Within DFT-r2SCAN, Sr2MgHfS5 in Cmc21 is found to have a highest longitudinal piezoelectric constant e of 0.77 C m⁻², a maximum longitudinal piezoelectric strain coefficient of 16.5 pC/N, a highest shear-mode piezoelectric charge coefficient of 14.0 pC/N, a hydrostatic piezoelectric strain coefficient (magnitude) of 14.3 pC/N, a max. longitudinal piezo voltage constant g of 120 mV m/N and a highest electromechanical coupling constant K² (thickness mode) of 8.6 %. Within DFT-r2SCAN, Cu2ZnSiTe2Se2 in C2 is found to have a highest longitudinal piezoelectric constant e of 0.09 C m⁻², a maximum longitudinal piezoelectric strain coefficient of 1.0 pC/N, a highest shear-mode piezoelectric charge coefficient of 1.8 pC/N, a hydrostatic piezoelectric strain coefficient (magnitude) of 0.4 pC/N, a max. longitudinal piezo voltage constant g of 9.6 mV m/N and a highest electromechanical coupling constant K² (thickness mode) of 0.1 %. Within r²SCAN and PBEsol+U, Cu2MnSiS4 in I-42m is found to have a highest longitudinal piezoelectric constant e of 0.19 C m⁻², a maximum longitudinal piezoelectric strain coefficient of 2.2 pC/N, a highest shear-mode piezoelectric charge coefficient of 5.1 pC/N, a hydrostatic piezoelectric strain coefficient (magnitude) of 0.0 pC/N, a max. longitudinal piezo voltage constant g of 25.6 mV m/N and a highest electromechanical coupling constant K² (thickness mode) of 0.3 %. Within DFT-r2SCAN, ZnO (zinc oxide) in R3m is found to have a highest longitudinal piezoelectric constant e of 1.12 C m⁻², a maximum longitudinal piezoelectric strain coefficient of 9.2 pC/N, a highest shear-mode piezoelectric charge coefficient of 14.6 pC/N, a hydrostatic piezoelectric strain coefficient (magnitude) of 0.0 pC/N, a max. longitudinal piezo voltage constant g of 93.0 mV m/N and a highest electromechanical coupling constant K² (thickness mode) of 6.1 %. Zn3InAlO6 in R3m was studied in DFT-r2SCAN, where its highest longitudinal piezoelectric constant e equals 0.31 C m⁻², its maximum longitudinal piezoelectric strain coefficient equals 1.9 pC/N, its highest shear-mode piezoelectric charge coefficient equals 3.5 pC/N, its hydrostatic piezoelectric strain coefficient (magnitude) equals 0.2 pC/N, its max. longitudinal piezo voltage constant g equals 23.1 mV m/N and its highest electromechanical coupling constant K² (thickness mode) equals 0.4 %. Hf2ZrPt4Sb4 in I-42m was studied in DFT-r2SCAN, where its highest longitudinal piezoelectric constant e equals 0.05 C m⁻², its maximum longitudinal piezoelectric strain coefficient equals 0.4 pC/N, its highest shear-mode piezoelectric charge coefficient equals 1.0 pC/N, its hydrostatic piezoelectric strain coefficient (magnitude) equals 0.0 pC/N, its max. longitudinal piezo voltage constant g equals 2.7 mV m/N and its highest electromechanical coupling constant K² (thickness mode) equals 0.0 %. InGeAsS in P3m1 was studied in r²SCAN+rVV10 and r²SCAN, where its highest longitudinal piezoelectric constant e equals 0.20 C m⁻², its maximum longitudinal piezoelectric strain coefficient equals 8.3 pC/N, its highest shear-mode piezoelectric charge coefficient equals 6.8 pC/N, its hydrostatic piezoelectric strain coefficient (magnitude) equals 6.4 pC/N, its max. longitudinal piezo voltage constant g equals 109 mV m/N and its highest electromechanical coupling constant K² (thickness mode) equals 1.9 %. Within DFT-r2SCAN, half-Heusler TiCoAs in F-43m is found to have a highest longitudinal piezoelectric constant e of 0.77 C m⁻², a maximum longitudinal piezoelectric strain coefficient of 3.7 pC/N, a highest shear-mode piezoelectric charge coefficient of 6.5 pC/N, a hydrostatic piezoelectric strain coefficient (magnitude) of 0.0 pC/N, a max. longitudinal piezo voltage constant g of 14.8 mV m/N and a highest electromechanical coupling constant K² (thickness mode) of 0.7 %. Nb4Co5As5 in I-4 was studied in DFT-r2SCAN, where its highest longitudinal piezoelectric constant e equals 0.27 C m⁻², its maximum longitudinal piezoelectric strain coefficient equals 1.5 pC/N, its highest shear-mode piezoelectric charge coefficient equals 2.6 pC/N, its hydrostatic piezoelectric strain coefficient (magnitude) equals 0.0 pC/N, its max. longitudinal piezo voltage constant g equals 6.0 mV m/N and its highest electromechanical coupling constant K² (thickness mode) equals 0.1 %. Within DFT-r2SCAN, TTCP (tetracalcium phosphate) is found to have a highest longitudinal piezoelectric constant e of 0.19 C m⁻², a maximum longitudinal piezoelectric strain coefficient of 2.0 pC/N, a highest shear-mode piezoelectric charge coefficient of 4.9 pC/N, a hydrostatic piezoelectric strain coefficient (magnitude) of 0.3 pC/N, a max. longitudinal piezo voltage constant g of 21.3 mV m/N and a highest electromechanical coupling constant K² (thickness mode) of 0.2 %. MoF4 in P1 was studied in r²SCAN+U+rVV10 and HSE06, where its highest longitudinal piezoelectric constant e equals 0.17 C m⁻², its hydrostatic piezoelectric strain coefficient (magnitude) equals 4.2 pC/N, its highest electromechanical coupling constant K² (thickness mode) equals 2.5 %, its largest thickness-shear coupling k² equals 2.0 %, its maximum effective transverse piezoelectric coefficient e_31,f equals 0.14 C m⁻² and its highest piezoelectric harvester figure of merit equals 0.65 GPa. Y3RuO7 in C2221 was studied in r²SCAN and HSE06, where its highest longitudinal piezoelectric constant e equals 0.08 C m⁻², its maximum longitudinal piezoelectric strain coefficient equals 0.4 pC/N, its highest shear-mode piezoelectric charge coefficient equals 2.0 pC/N, its hydrostatic piezoelectric strain coefficient (magnitude) equals 0.0 pC/N, its max. longitudinal piezo voltage constant g equals 1.9 mV m/N and its highest electromechanical coupling constant K² (thickness mode) equals 0.0 %. Within DFT-r2SCAN, ZnSnTeO6 in P321 is found to have a highest longitudinal piezoelectric constant e of 0.14 C m⁻², a maximum longitudinal piezoelectric strain coefficient of 1.2 pC/N, a highest shear-mode piezoelectric charge coefficient of 3.5 pC/N, a hydrostatic piezoelectric strain coefficient (magnitude) of 0.0 pC/N, a max. longitudinal piezo voltage constant g of 11.5 mV m/N and a highest electromechanical coupling constant K² (thickness mode) of 0.1 %. Within DFT-r2SCAN, CuSi2P3 in Cc is found to have a highest longitudinal piezoelectric constant e of 0.32 C m⁻², a maximum longitudinal piezoelectric strain coefficient of 1.8 pC/N, a highest shear-mode piezoelectric charge coefficient of 2.6 pC/N, a hydrostatic piezoelectric strain coefficient (magnitude) of 0.7 pC/N, a max. longitudinal piezo voltage constant g of 13.7 mV m/N and a highest electromechanical coupling constant K² (thickness mode) of 0.4 %. WOF4 in I4 was studied in r²SCAN+rVV10 and r²SCAN, where its highest longitudinal piezoelectric constant e equals 2.19 C m⁻², its maximum longitudinal piezoelectric strain coefficient equals 18.4 pC/N, its highest shear-mode piezoelectric charge coefficient equals 20.8 pC/N, its hydrostatic piezoelectric strain coefficient (magnitude) equals 3.4 pC/N, its max. longitudinal piezo voltage constant g equals 202 mV m/N and its highest electromechanical coupling constant K² (thickness mode) equals 42.8 %. Within DFT-r2SCAN, melilite-type strontium magnesium disilicate is found to have a highest longitudinal piezoelectric constant e of 0.02 C m⁻², a maximum longitudinal piezoelectric strain coefficient of 0.1 pC/N, a highest shear-mode piezoelectric charge coefficient of 2.6 pC/N, a hydrostatic piezoelectric strain coefficient (magnitude) of 0.0 pC/N, a max. longitudinal piezo voltage constant g of 1.0 mV m/N and a highest electromechanical coupling constant K² (thickness mode) of 0.0 %. Ag2MnSnS4 in Pmn21 was studied in r²SCAN and PBEsol+U, where its highest longitudinal piezoelectric constant e equals 0.37 C m⁻², its maximum longitudinal piezoelectric strain coefficient equals 8.3 pC/N, its highest shear-mode piezoelectric charge coefficient equals 16.7 pC/N, its hydrostatic piezoelectric strain coefficient (magnitude) equals 1.0 pC/N, its max. longitudinal piezo voltage constant g equals 86.0 mV m/N and its highest electromechanical coupling constant K² (thickness mode) equals 1.5 %. Bi12FeO20 in I222 was studied in r²SCAN+U and HSE06, where its highest longitudinal piezoelectric constant e equals 1.56 C m⁻², its maximum longitudinal piezoelectric strain coefficient equals 37.3 pC/N, its highest shear-mode piezoelectric charge coefficient equals 90.0 pC/N, its hydrostatic piezoelectric strain coefficient (magnitude) equals 0.0 pC/N, its max. longitudinal piezo voltage constant g equals 71.1 mV m/N and its highest electromechanical coupling constant K² (thickness mode) equals 5.8 %. Within DFT-r2SCAN, chalcopyrite-type NaPN2 is found to have a highest longitudinal piezoelectric constant e of 0.91 C m⁻², a maximum longitudinal piezoelectric strain coefficient of 5.5 pC/N, a highest shear-mode piezoelectric charge coefficient of 22.6 pC/N, a hydrostatic piezoelectric strain coefficient (magnitude) of 0.0 pC/N, a max. longitudinal piezo voltage constant g of 60.2 mV m/N and a highest electromechanical coupling constant K² (thickness mode) of 3.4 %. Within r²SCAN+rVV10 and r²SCAN, BaSb in P-6m2 is found to have a highest longitudinal piezoelectric constant e of 0.08 C m⁻², a maximum longitudinal piezoelectric strain coefficient of 3.5 pC/N, a highest shear-mode piezoelectric charge coefficient of 7.1 pC/N, a hydrostatic piezoelectric strain coefficient (magnitude) of 0.0 pC/N, a max. longitudinal piezo voltage constant g of 40.3 mV m/N and a highest electromechanical coupling constant K² (thickness mode) of 0.1 %. Within r²SCAN and HSE06, BaCuTe2O7 in Ama2 is found to have a highest longitudinal piezoelectric constant e of 0.73 C m⁻², a maximum longitudinal piezoelectric strain coefficient of 3.0 pC/N, a highest shear-mode piezoelectric charge coefficient of 4.0 pC/N, a hydrostatic piezoelectric strain coefficient (magnitude) of 4.1 pC/N, a max. longitudinal piezo voltage constant g of 24.2 mV m/N and a highest electromechanical coupling constant K² (thickness mode) of 1.3 %. CrO3 (chromium trioxide) in Ama2 was studied in r²SCAN+rVV10 and r²SCAN, where its highest longitudinal piezoelectric constant e equals 0.24 C m⁻², its hydrostatic piezoelectric strain coefficient (magnitude) equals 0.7 pC/N, its highest electromechanical coupling constant K² (thickness mode) equals 5.1 % and its maximum effective transverse piezoelectric coefficient e_31,f equals 0.31 C m⁻². Within DFT-r2SCAN, BaCa(BO3)F (BCBF) in Cm is found to have a highest longitudinal piezoelectric constant e of 0.71 C m⁻², a hydrostatic piezoelectric strain coefficient (magnitude) of 3.3 pC/N and a highest electromechanical coupling constant K² (thickness mode) of 3.7 %. CsCdPO4 (cesium cadmium phosphate) in P21 was studied in DFT-r2SCAN, where its highest longitudinal piezoelectric constant e equals 0.27 C m⁻², its maximum longitudinal piezoelectric strain coefficient equals 6.9 pC/N, its highest shear-mode piezoelectric charge coefficient equals 14.7 pC/N, its max. longitudinal piezo voltage constant g equals 91.4 mV m/N, its highest electromechanical coupling constant K² (thickness mode) equals 1.4 % and its largest thickness-shear coupling k² equals 3.2 %. Within DFT-r2SCAN, SrAg2GeSeS3 in P1 is found to have a highest longitudinal piezoelectric constant e of 0.40 C m⁻², a maximum longitudinal piezoelectric strain coefficient of 11.7 pC/N, a highest shear-mode piezoelectric charge coefficient of 20.6 pC/N, a hydrostatic piezoelectric strain coefficient (magnitude) of 2.8 pC/N, a max. longitudinal piezo voltage constant g of 78.6 mV m/N and a highest electromechanical coupling constant K² (thickness mode) of 1.6 %. CsLiSO3·2H2O in Cm was studied in DFT-r2SCAN, where its highest longitudinal piezoelectric constant e equals 0.34 C m⁻², its hydrostatic piezoelectric strain coefficient (magnitude) equals 5.6 pC/N, its highest electromechanical coupling constant K² (thickness mode) equals 5.9 %, its largest thickness-shear coupling k² equals 11.0 %, its maximum effective transverse piezoelectric coefficient e_31,f equals 0.39 C m⁻² and its highest piezoelectric harvester figure of merit equals 3.0 GPa. KHTeOF4 in P21 was studied in DFT-r2SCAN, where its highest longitudinal piezoelectric constant e equals 0.15 C m⁻², its maximum longitudinal piezoelectric strain coefficient equals 8.3 pC/N, its hydrostatic piezoelectric strain coefficient (magnitude) equals 0.5 pC/N, its max. longitudinal piezo voltage constant g equals 166 mV m/N, its highest electromechanical coupling constant K² (thickness mode) equals 1.1 % and its maximum effective transverse piezoelectric coefficient e_31,f equals 0.27 C m⁻². Within r²SCAN+rVV10 and r²SCAN, β-selenium dioxide is found to have a highest longitudinal piezoelectric constant e of 1.08 C m⁻², a maximum longitudinal piezoelectric strain coefficient of 37.0 pC/N, a highest shear-mode piezoelectric charge coefficient of 55.6 pC/N, a hydrostatic piezoelectric strain coefficient (magnitude) of 26.0 pC/N, a max. longitudinal piezo voltage constant g of 445 mV m/N and a highest electromechanical coupling constant K² (thickness mode) of 30.3 %. Sn2O(SO4) (tin(II) oxysulfate) in P-421c was studied in DFT-r2SCAN, where its highest longitudinal piezoelectric constant e equals 0.08 C m⁻², its maximum longitudinal piezoelectric strain coefficient equals 2.1 pC/N, its highest shear-mode piezoelectric charge coefficient equals 9.0 pC/N, its hydrostatic piezoelectric strain coefficient (magnitude) equals 0.0 pC/N, its max. longitudinal piezo voltage constant g equals 14.1 mV m/N and its highest electromechanical coupling constant K² (thickness mode) equals 0.1 %. BeSnSb2 in I-42d was studied in r²SCAN+rVV10 and r²SCAN, where its highest longitudinal piezoelectric constant e equals 0.02 C m⁻², its maximum longitudinal piezoelectric strain coefficient equals 0.2 pC/N, its highest shear-mode piezoelectric charge coefficient equals 0.5 pC/N, its hydrostatic piezoelectric strain coefficient (magnitude) equals 0.0 pC/N, its max. longitudinal piezo voltage constant g equals 1.6 mV m/N and its highest electromechanical coupling constant K² (thickness mode) equals 0.0 %.